At the r²SCAN level, tetragonal Zr2Ni2InBi [I-42d] shows a dE_g/dP of 4.9 meV/GPa, a calculated ∂E_g/∂(ln V) of -0.59 eV, a calculated logarithmic volume derivative of the minimum direct bandgap of -0.59 eV and a bulk modulus of 121 GPa. At the r²SCAN level, monoclinic AgMgZnF6 [C2/c] shows an EFG tensor eigenvalue V_zz for Zn of -5.83 ×10²¹ V/m², a η of the EFG at Zn of 0.39, a Zn quadrupolar coupling constant C_Q (absolute value) of 17.2 MHz and a maximum zinc nuclear quadrupole resonance (NQR) frequency of 5.02 MHz. At the r²SCAN level, monoclinic Ge2Si3C3 [Pm] shows a cell volume per atom of 13.0 Å3/atom. According to r²SCAN+rVV10, C11H16Ag4I4N4 [P2/c] has a monolayer EA of 2.14 eV, a single-layer thickness (outermost atoms, center to center) of 5.78 Å, an interlayer distance in the bulk crystal of 6.39 Å and a shortest distance between atoms in adjacent layers of 2.72 Å.